DFT-PBEsol predicts that monoclinic Ti6N5 (C2/m) has a magnetic moment of 0.00 μB/formula unit.
vdW-DF2 gives orthorhombic Hf3Ir3Co3AlIn2 (Imm2) (remark: another spin order may be lower) a magnetic moment of 3.01 μB/formula unit.
r2SCAN+rVV10 predicts that tetragonal Y5GeS4 (I4/m) has a magnetic moment of 0.00 μB/formula unit.
DFT (r2SCAN) gives cubic AgO (F-43m) (remark: the magnetic order is undecided) a magnetic moment of 0.89 μB/formula unit.
DFT (r2SCAN) predicts that hexagonal Hf6RuSb2 (P-62m) has a magnetic moment of 0.00 μB/formula unit.
r2SCAN+U gives orthorhombic NaTiF3 (Fddd) a magnetic moment of 0.00 μB/formula unit.
hybrid DFT (HSE06) predicts that monoclinic HgHf(PO4)2 (C2/m) has a magnetic moment of 0.00 μB/formula unit.
DFT (LDA) predicts that monoclinic BiVS4 (P2/m) has a magnetic moment of 0.00 μB/formula unit.
DFT (r2SCAN) gives monoclinic Sr3Fe2MoO9 (C2/m) (remark: other calculations of this phase find no net moment) a magnetic moment of 5.00 μB/formula unit.
r2SCAN+U predicts that GeVF4 (Pmn21) has a magnetic moment of 3.0 μB/formula unit.
rev-vdW-DF2 gives Mn6SiC2F6 (P-31m) (remark: another spin order may be lower) a magnetic moment of 17.99 μB/formula unit.
DFT (r2SCAN) gives zircon-type TbCrO4 (remark: 4f moments left out) a magnetic moment of 1.00 μB/formula unit.
r2SCAN+U gives rhombohedral AgMn3(BO3)4 (R32) a magnetic moment of 10.0 μB/formula unit.
DFT (LDA) predicts that Sm2Mn3Sb4S12 (C2/m) (remark: in its own antiferromagnetic order; 4f moments left out) has a magnetic moment of 0.00 μB/formula unit.
DFT (r2SCAN) gives Ba6Ga2O8(O2) (I4/m) a magnetic moment of 0.00 μB/formula unit.
hybrid DFT (HSE06) predicts that triclinic Cs4Ag2VPS8 (P1) has a magnetic moment of 0.00 μB/formula unit.